r²SCAN+rVV10 gives CaGa2As2 [R-3m] an average electron effective mass of 0.23 m_0.